First-principles data

* Ca₂RuCu₃Ge₄ (space group P4̄m2): r2SCAN Poisson's ratio σ 0.34, crystallographic density D_x 6.36 g/cm^3, bulk modulus under hydrostatic loading 95.5 GPa, longitudinal acoustic velocity 4.73 km/s
* LaRhSn₅ (space group P4/mmm): r2SCAN Poisson's ratio σ 0.34, crystallographic density D_x 7.99 g/cm^3, bulk modulus under hydrostatic loading 73.1 GPa
* In₄SnGeSe₈ (space group R3m): r²SCAN+rVV10 Poisson's ratio σ 0.45, crystallographic density D_x 5.54 g/cm^3, bulk modulus under hydrostatic loading 46.6 GPa